DFT results

1. AlGa3Mn4 (space group No. 47): rev-vdW-DF2 (remark: another spin order may be lower) magnetic moment per formula unit 9.38 μB
2. NiCo4Ge (space group No. 12): r2SCAN net magnetic moment 7.57 μB/formula unit